Within r²SCAN+rVV10 shifted to the HSE06 gap, cubic ordered BaHf0.5Zr0.5S3 (Fm-3m) is found to have a static index of refraction (electronic only) of 2.80, a high-frequency dielectric constant ε_∞ of 7.86, a refractive index at 589 nm of 3.40, a photon energy hν at the 1 per micron onset of direct absorption of 1.75 eV, a calculated onset–gap separation (E_onset − E_gap) of 0.43 eV and a photon energy hν at the 10 per micron onset of direct absorption of 2.18 eV.
Within r²SCAN+rVV10 shifted to the HSE06 gap, Rb3TlTe4 (Immm) is found to have a static index of refraction (electronic only) of 2.61, a high-frequency dielectric constant ε_∞ of 6.83, a zero-frequency electronic birefringence Δn(0) of 1.221, a birefringence Δn at 589 nm of 3.725 and a photon energy hν at the 1 per micron onset of direct absorption of 0.85 eV.
Within r²SCAN+rVV10 shifted to the HSE06 gap, triclinic Bi2AgCl8 (P-1) is found to have a static index of refraction (electronic only) of 2.10, a high-frequency dielectric constant ε_∞ of 4.43, a refractive index at 589 nm of 2.00, a zero-frequency electronic birefringence Δn(0) of 0.334, a birefringence Δn at 589 nm of 0.722 and a photon energy hν at the 1 per micron onset of direct absorption of 1.70 eV.
BaYAuTe3 (P21/m) was studied in r²SCAN+rVV10 shifted to the HSE06 gap, where its static index of refraction (electronic only) equals 2.92, its high-frequency dielectric constant ε_∞ equals 8.50, its refractive index at 589 nm equals 3.36, its zero-frequency electronic birefringence Δn(0) equals 0.116, its birefringence Δn at 589 nm equals 0.158 and its photon energy hν at the 1 per micron onset of direct absorption equals 1.49 eV.
orthorhombic PaPb2AgS5 (Cmc21) was studied in r²SCAN+rVV10 shifted to the HSE06 gap, where its static index of refraction (electronic only) equals 2.85, its high-frequency dielectric constant ε_∞ equals 8.11, its refractive index at 589 nm equals 3.17, its zero-frequency electronic birefringence Δn(0) equals 0.217, its birefringence Δn at 589 nm equals 0.283 and its photon energy hν at the 1 per micron onset of direct absorption equals 2.33 eV.
Within r²SCAN+rVV10 shifted to the HSE06 gap, orthorhombic CuN4S4Cl2 (Pnma) is found to have a static index of refraction (electronic only) of 2.15, a high-frequency dielectric constant ε_∞ of 4.63, a refractive index at 589 nm of 2.27, a zero-frequency electronic birefringence Δn(0) of 0.276, a birefringence Δn at 589 nm of 0.371 and an Abbe value of 11.
orthorhombic SnLa2SrN4 (Cmcm) was studied in r²SCAN shifted to the HSE06 gap, where its static index of refraction (electronic only) equals 2.56, its high-frequency dielectric constant ε_∞ equals 6.53, its refractive index at 589 nm equals 2.86, its zero-frequency electronic birefringence Δn(0) equals 0.087, its birefringence Δn at 589 nm equals 0.128 and its photon energy hν at the 1 per micron onset of direct absorption equals 2.18 eV.
K3Dy2BiTe6 (C2/m) was studied in r²SCAN+rVV10 shifted to the HSE06 gap, where its static index of refraction (electronic only) equals 2.70, its high-frequency dielectric constant ε_∞ equals 7.28, its refractive index at 589 nm equals 3.06, its zero-frequency electronic birefringence Δn(0) equals 0.226, its birefringence Δn at 589 nm equals 0.384 and its Abbe value equals 5.1.